DFT results

crystal & symmetry & theory & remark & result \\
\hline
MgHg2Se3 & P63mc & rSCAN & - & volume of the conventional unit cell 342.5 Å³; number of formula units Z 2 \\
SiO2 & P6222 & PBE+D3 & - & unit cell volume (9 atoms) 124.5 Å³; volume per atom 13.83 Å³ \\
KLiFe$_{2}$Br$_{8}$ & P$\bar{3}$, #147 & r2SCAN+U+rVV10 & - & cell volume V (12 atoms) 356.6 Å³ \\
ZrPdAuIn & F$\bar{4}$3m, #216 & optB88-vdW & - & cell volume (16 atoms) 301.7 Å³; volume per atom 18.86 Å³ \\
YTe3 & Cmcm & r2SCAN+D4 & - & volume of the unit cell (16 atoms) 483.0 Å³ \\
AgIn(SeO$_{4}$)$_{2}$ & C2/m, #12 & r²SCAN & - & unit cell volume 350.2 Å³; number of formula units Z 2 \\
Pd$_{4}$GeSi$_{3}$ & R3, #146 & SevenNet-l3i5 (machine-learned potential) & - & conventional cell volume (hexagonal axes) 354.2 Å³; number of formula units Z 3; volume per atom 14.76 Å³ \\
C$_{52}$H$_{46}$S$_{4}$ & P$\bar{1}$, #2 & r2SCAN+D3(BJ) & - & unit cell volume (Z = 1) 1055 Å³; volume per atom 10.34 Å³ \\
InNb$_{3}$O$_{6}$ & P$\bar{6}$2m, #189 & r2SCAN+rVV10 & - & unit-cell volume 154.3 Å³; number of atoms in the cell 10 \\
H$_{2}$O & P4$_{2}$nm, #102 & DFT-LDA & - & volume of the conventional unit cell 31.45 Å³; number of formula units Z 2 \\
InAlSbAs & R3m, #160 & GGA-PBEsol & - & cell volume (hexagonal axes) 686.0 Å³; number of atoms in the cell 24 \\
MgZnHfS$_{4}$ & P4$_{1}$22, #91 & r2SCAN+rVV10 & - & conventional cell volume 565.3 Å³; number of atoms in the cell 28; volume per atom 20.19 Å³ \\
PbIn2Te2Se2 & Cccm & r2SCAN+rVV10 & - & volume of the conventional unit cell 882.0 Å³; number of atoms in the cell 28 \\
2H-GaSb & - & GGA-PBE & - & unit cell volume 120.1 Å³; number of formula units Z 2; volume per atom 30.03 Å³ \\
BaPo & F$\bar{4}$3m, #216 & HSEsol & - & cell volume (Z = 4) 491.0 Å³ \\
MgHg$_{3}$Te$_{4}$ & R3m, #160 & optB88-vdW & doubtful: the cell isn't fully relaxed & unit cell volume (hexagonal axes) 886.4 Å³; number of atoms in the cell 24 \\